DFT results

InSnF5 (No. 71) / PBEsol / lowest optical phonon frequency at Γ (imaginary shown as negative): 24.24 1/cm / mean electronic dielectric constant ε∞: 2.841 / static refractive index n(0) averaged over directions: 1.685
MgScPt (No. 63), (001) in-plane biaxial strain of -4.5%, no out-of-plane cell relaxation / r2SCAN / lowest optical phonon frequency at Γ (imaginary shown as negative): 72.38 1/cm
ZnAlNO (No. 29) / PBEsol / lowest optical phonon frequency at Γ (imaginary shown as negative): 120.9 1/cm / mean electronic dielectric constant ε∞: 4.513 / static refractive index n(0) averaged over directions: 2.124
SrCO3 (R3m) / PBEsol / lowest optical phonon frequency at Γ (imaginary shown as negative): 119.4 1/cm / mean electronic dielectric constant ε∞: 2.903 / static refractive index n(0) averaged over directions: 1.704 / birefringence (ne − no): -0.206 [experiment: SrCO3 (aragonite type, Pnma): refractive index = 1.62 (average over the principal directions); SrCO3 (strontianite, Pnma): size of the birefringence = 0.148 (at 589 nm)]
Mo8FeW (No. 2) / PBEsol (remark: not the ground state) / lowest optical phonon frequency at Γ (imaginary shown as negative): 133.0 1/cm
CaLaRhPt (No. 38) / HSE06 / lowest optical phonon frequency at Γ (imaginary shown as negative): 65.79 1/cm
Ba2CaSnSe3S (No. 6) / PET-MAD-S 1.6 (machine-learned potential) / lowest optical phonon frequency at Γ (imaginary shown as negative): 24.30 1/cm
Sr4InGa5Si2 (No. 44) / PET-OMat-S (machine-learned potential) / lowest optical phonon frequency at Γ (imaginary shown as negative): -59.09 1/cm
ZrSn2S4Se2 (No. 156), external pressure of 2 GPa / PET-OMat-S+D3(BJ) (machine-learned potential) / lowest optical phonon frequency at Γ (imaginary shown as negative): 31.29 1/cm
Sn2SiGe2 (No. 160), external pressure of 2 GPa / r2SCAN / lowest optical phonon frequency at Γ (imaginary shown as negative): 31.23 1/cm
Cd2Pb2S3Te (No. 160) / PET-OMAD-S+D3(BJ) (machine-learned potential) / lowest optical phonon frequency at Γ (imaginary shown as negative): -31.11 1/cm
Hf2Si (No. 140), (001)-plane biaxial strain: -1.2% / r2SCAN / lowest optical phonon frequency at Γ (imaginary shown as negative): 110.4 1/cm
Ga2AlN2Sb (No. 156) / PBEsol / lowest optical phonon frequency at Γ (imaginary shown as negative): 34.48 1/cm
Si2CN4 (No. 41), sheared by +2.25% between the [001] and [100] axes / r2SCAN+D3(BJ)-ATM / lowest optical phonon frequency at Γ (imaginary shown as negative): 96.14 1/cm / mean electronic dielectric constant ε∞: 3.349 / static refractive index n(0) averaged over directions: 1.830
AgSnSb (No. 216), uniaxial strain ε = +1.5% along [001] / PBEsol (remark: doubtful) / lowest optical phonon frequency at Γ (imaginary shown as negative): 63.54 1/cm
Ti2Ag (No. 139) / GAM / lowest optical phonon frequency at Γ (imaginary shown as negative): 133.9 1/cm